With DFT-r2SCAN, we obtain for rhombohedral CaLa2Ag9 (R-3m, #166) a states at the Fermi level per eV per atom of its element (Ca 3d) of 0.40, a states at the Fermi level per eV per atom of its element (La 5d) of 1.62, a states at the Fermi level per eV per atom of its element (La 4f) of 0.22 and a states at the Fermi level per eV per atom of its element (Ag 4d) of 0.057.

Calculations on Y2ScGa (P4/mmm) with DFT-r2SCAN yield a states at the Fermi level per eV per atom of its element (Y 4d) of 0.58, a states at the Fermi level per eV per atom of its element (Sc 3d) of 0.58, a states at the Fermi level per eV per atom of its element (Ga 4s) of 0.013 and a states at the Fermi level per eV per atom of its element (Ga 4p) of 0.24.

Calculations on RhVSe4 (Pmn21) with r2SCAN+rVV10 yield a states at the Fermi level per eV per atom of its element (Rh 4d) of 0.055, a states at the Fermi level per eV per atom of its element (V 3d) of 0.62 and a states at the Fermi level per eV per atom of its element (Se 4p) of 0.17.

With DFT-r2SCAN, we obtain for Mg15Ag (P-6m2) a states at the Fermi level per eV per atom of its element (Ag 4d) of 0.029.

With DFT-r2SCAN, we obtain for hexagonal MgHf2Al3 (P63/mmc, #194) a states at the Fermi level per eV per atom of its element (Hf 5d) of 1.14 and a states at the Fermi level per eV per atom of its element (Al 3p) of 0.13.

Calculations on orthorhombic Y2NiCu (Amm2, #38) with DFT-r2SCAN yield a states at the Fermi level per eV per atom of its element (Y 4d) of 0.80, a states at the Fermi level per eV per atom of its element (Ni 3d) of 0.25 and a states at the Fermi level per eV per atom of its element (Cu 3d) of 0.065.

Calculations on orthorhombic Nb4MoRu3 (Pmmm, #47) with DFT-r2SCAN yield a states at the Fermi level per eV per atom of its element (Nb 4d) of 0.98, a states at the Fermi level per eV per atom of its element (Mo 4d) of 0.26 and a states at the Fermi level per eV per atom of its element (Ru 4d) of 0.81.

Calculations on orthorhombic LaZrCu (Cmcm, #63) with DFT-r2SCAN yield a states at the Fermi level per eV per atom of its element (La 5d) of 1.00, a states at the Fermi level per eV per atom of its element (La 4f) of 0.11, a states at the Fermi level per eV per atom of its element (Zr 4d) of 1.02 and a states at the Fermi level per eV per atom of its element (Cu 3d) of 0.12.

Calculations on cubic Ag6InO8Cl (Fm-3m, #225) with DFT-r2SCAN yield a states at the Fermi level per eV per atom of its element (Ag 4d) of 0.55, a states at the Fermi level per eV per atom of its element (In 5s) of 0.00, a states at the Fermi level per eV per atom of its element (In 5p) of 0.069, a states at the Fermi level per eV per atom of its element (Cl 3p) of 0.12 and a states at the Fermi level per eV per atom of its element (O 2p) of 0.51.

With DFT-r2SCAN, we obtain for orthorhombic Cu2Al (Cmcm, #63) a states at the Fermi level per eV per atom of its element (Cu 3d) of 0.076 and a states at the Fermi level per eV per atom of its element (Al 3p) of 0.30.

Calculations on hexagonal LaCo2In9 (P6/mmm, #191) with DFT-r2SCAN yield a states at the Fermi level per eV per atom of its element (La 5d) of 0.96, a states at the Fermi level per eV per atom of its element (La 4f) of 0.16, a states at the Fermi level per eV per atom of its element (Co 3d) of 0.77, a states at the Fermi level per eV per atom of its element (In 5s) of 0.070 and a states at the Fermi level per eV per atom of its element (In 5p) of 0.12.

With DFT-r2SCAN, we obtain for tetragonal MgV2Rh9 (P4/mmm, #123) a states at the Fermi level per eV per atom of its element (V 3d) of 0.89 and a states at the Fermi level per eV per atom of its element (Rh 4d) of 0.72.

With DFT-r2SCAN, we obtain for orthorhombic SrAg2O3 (Pmmn, #59) a states at the Fermi level per eV per atom of its element (Ag 4d) of 0.27, a states at the Fermi level per eV per atom of its element (Sr 4d) of 0.027 and a states at the Fermi level per eV per atom of its element (O 2p) of 0.26.

With r2SCAN+rVV10, we obtain for rhombohedral La7BiBr12 (R-3m, #166) a states at the Fermi level per eV per atom of its element (La 5d) of 0.49, a states at the Fermi level per eV per atom of its element (La 4f) of 0.14, a states at the Fermi level per eV per atom of its element (Bi 6s) of 0.015, a states at the Fermi level per eV per atom of its element (Bi 6p) of 0.089 and a states at the Fermi level per eV per atom of its element (Br 4p) of 0.017.

Calculations on Ag10In6Ga (P-31m) with DFT-r2SCAN yield a states at the Fermi level per eV per atom of its element (Ag 4d) of 0.043, a states at the Fermi level per eV per atom of its element (In 5s) of 0.14, a states at the Fermi level per eV per atom of its element (In 5p) of 0.33, a states at the Fermi level per eV per atom of its element (Ga 4s) of 0.23 and a states at the Fermi level per eV per atom of its element (Ga 4p) of 0.30.

Calculations on orthorhombic MnFe2CoP2 (Pmc21, #26) with DFT-r2SCAN yield a states at the Fermi level per eV per atom of its element (Mn 3d) of 0.16, a states at the Fermi level per eV per atom of its element (Fe 3d) of 0.26, a states at the Fermi level per eV per atom of its element (Co 3d) of 0.19 and a states at the Fermi level per eV per atom of its element (P 3p) of 0.035.

Calculations on tetragonal La4CBi2 (I4/mmm, #139) with r2SCAN+rVV10 yield a states at the Fermi level per eV per atom of its element (La 5d) of 1.07, a states at the Fermi level per eV per atom of its element (La 4f) of 0.13, a states at the Fermi level per eV per atom of its element (C 2p) of 0.16, a states at the Fermi level per eV per atom of its element (Bi 6s) of 0.010 and a states at the Fermi level per eV per atom of its element (Bi 6p) of 0.11.

Calculations on hexagonal Ho8CoGa3 (P63mc, #186) with DFT-r2SCAN yield a states at the Fermi level per eV per atom of its element (Ho 5d) of 0.051, a states at the Fermi level per eV per atom of its element (Co 3d) of 0.045, a states at the Fermi level per eV per atom of its element (Ga 4s) of 0.001 and a states at the Fermi level per eV per atom of its element (Ga 4p) of 0.023.

Calculations on cubic V6GeAs (Pm-3, #200) with DFT-r2SCAN yield a states at the Fermi level per eV per atom of its element (V 3d) of 1.19, a states at the Fermi level per eV per atom of its element (Ge 4s) of 0.009, a states at the Fermi level per eV per atom of its element (Ge 4p) of 0.11, a states at the Fermi level per eV per atom of its element (As 4s) of 0.007 and a states at the Fermi level per eV per atom of its element (As 4p) of 0.060.

With DFT-r2SCAN, we obtain for Mg3Ag4Ga (R-3m) a states at the Fermi level per eV per atom of its element (Ag 4d) of 0.030, a states at the Fermi level per eV per atom of its element (Ga 4s) of 0.078 and a states at the Fermi level per eV per atom of its element (Ga 4p) of 0.40.

Calculations on cubic YbBe13 (Fm-3c, #226) with DFT-r2SCAN yield a states at the Fermi level per eV per atom of its element (Yb 5d) of 0.37 and a states at the Fermi level per eV per atom of its element (Yb 4f) of 0.90.

With DFT-r2SCAN, we obtain for Ba4IrSn (C2/c) a states at the Fermi level per eV per atom of its element (Ba 5d) of 0.37, a states at the Fermi level per eV per atom of its element (Ir 5d) of 0.16, a states at the Fermi level per eV per atom of its element (Sn 5s) of 0.013 and a states at the Fermi level per eV per atom of its element (Sn 5p) of 0.28.

With DFT-r2SCAN, we obtain for cubic Ba2AgSn (Fm-3m, #225) a states at the Fermi level per eV per atom of its element (Ba 5d) of 0.53, a states at the Fermi level per eV per atom of its element (Ag 4d) of 0.047, a states at the Fermi level per eV per atom of its element (Sn 5s) of 0.017 and a states at the Fermi level per eV per atom of its element (Sn 5p) of 2.03.